crystal  symmetry  theory  remark  result
La2AcNpO8  Cmcm  r²SCAN  -  unit cell volume 736.8 Å³; number of formula units Z 4
B1 ZrN  -  r²SCAN  -  cell volume V (Z = 4) 96.17 Å³; volume per atom 12.02 Å³
YbRhB4  Pbam  r²SCAN  -  cell volume V (Z = 4) 238.6 Å³
Ge2Sn2S3Se  R3m  PBE0  doubtful: it relaxed to a cell whose proportions differ from the given one's by over 8%  cell volume V (hexagonal axes) 585.5 Å³; number of formula units Z 3